Computed values

WMo2Ge4Si2 (C2/m) by DFT (PBEsol) → cell volume V 258.3 Å³, number of atoms in the cell 18
Ca2Ag2Bi2Se3S3 (Pm) by DFT (PBEsol) → cell volume V 299.1 Å³, number of formula units Z 1
MgMn6SnGe5 (P-6m2) by DFT (r2SCAN) → cell volume V (Z = 1) 195.2 Å³, volume per atom 15.01 Å³
ScCuSi (P-62m) by SevenNet-l3i5 (machine-learned potential) → cell volume V (9 atoms) 140.5 Å³
CuPt-ordered Ga2PAs (R3m) by GFN1-xTB (tight binding) → cell volume V (hexagonal axes) 278.0 Å³, number of formula units Z 3, volume per atom 23.16 Å³
CsMg2Cd2As3 (Pmmm) by SevenNet-l3i5 (machine-learned potential) → cell volume V 227.0 Å³, number of formula units Z 1
InC (P-3m1) by r2SCAN+rVV10 → cell volume V (Z = 40) 1450 Å³, volume per atom 18.13 Å³
BaWP3 (C2/m) by DFT (PBEsol) → cell volume V (Z = 4) 491.8 Å³
rock-salt magnesium selenide by PET-OMat-S (machine-learned potential) → cell volume V (8 atoms) 167.0 Å³
InGaB2Sb4 (Amm2) by DFT (r2SCAN) → cell volume V 394.3 Å³, number of formula units Z 2
vacancy-ordered double perovskite cesium hafnium bromide (Fm-3m) by HISS → cell volume V 1341 Å³, number of atoms in the cell 36, volume per atom 37.25 Å³
Cs2AuI (R-3m) by DFT (PBE) → cell volume V (hexagonal axes) 672.4 Å³, number of formula units Z 3, volume per atom 56.03 Å³
Ba2Be(PO4)2 (Pc) by DFT (r2SCAN) → cell volume V (Z = 2) 374.4 Å³
WCoP2 (P63/mmc) by DFT (r2SCAN) → cell volume V (Z = 2) 104.6 Å³
Na2SrPuF8 (I-4m2) by DFT (r2SCAN) → cell volume V 342.2 Å³, number of formula units Z 2
GaAlS2Se (Cm) by DFT (PBEsol) → cell volume V (Z = 2) 224.1 Å³
AgInSTe (R3m) by MACE-MPA-0 (machine-learned potential) → cell volume V (hexagonal axes, 12 atoms) 364.6 Å³, volume per atom 30.39 Å³
Ag8Cu8Hg7CoGe8S32 (I-4) by DFT (r2SCAN) → cell volume V 2711 Å³, number of atoms in the cell 128
manganese aluminum boride MAB phase by DFT (PBE) → cell volume V (Z = 2) 90.64 Å³
LiErS2 (R-3m) by DFT (r2SCAN) → cell volume V (hexagonal axes) 238.7 Å³, number of formula units Z 3
CsTlCO3 (P3m1) by DFT (r2SCAN) → cell volume V (Z = 1) 127.7 Å³
BaMgC2N4 (P2/m) by PET-OMAD-S (machine-learned potential) → cell volume V 117.4 Å³, number of formula units Z 1
Bi3SbTe6 (Cm) by PBE+D3(BJ) → cell volume V (20 atoms) 662.6 Å³
Na2GaBO4 (I-4) by DFT (r2SCAN) → cell volume V (16 atoms) 169.1 Å³
wurtzite InAs (P63mc) by DFT (PBE) → cell volume V 117.6 Å³, number of atoms in the cell 4
Mg3IrPd2 (P4/mmm) by DFT (r2SCAN) → cell volume V 91.86 Å³, number of formula units Z 1, volume per atom 15.31 Å³
Ti4Ni4In2SbP (I-4) by hybrid DFT (HSE06) → cell volume V 386.0 Å³, number of formula units Z 2
GeSi7C8 (Pm) by DFT (r2SCAN) → cell volume V 168.4 Å³, number of formula units Z 1, volume per atom 10.52 Å³
alpha-lithia by DFT (PBE) → cell volume V (12 atoms) 102.2 Å³, volume per atom 8.514 Å³
K2NaRbAg2Bi2 (Pm) by DFT-LDA → cell volume V 251.5 Å³, number of formula units Z 1
ZnAl2SnO6 (R3) by DFT (r2SCAN) → cell volume V (hexagonal axes, 30 atoms) 292.4 Å³
Ge5S2SeTe2 (C2/m) by MACE-MPA-0 (machine-learned potential) → cell volume V 466.2 Å³, number of formula units Z 2, volume per atom 23.31 Å³